When Heusler GaMnCo2 (space group Fm-3m) is calculated with HSE12s (remark: doubtful), the volume of the conventional unit cell is 228.9 Å³ and the number of formula units Z is 4.
When MoAl5 (space group P6322) is calculated with rSCAN, the volume of the conventional unit cell (Z = 2) is 181.4 Å³.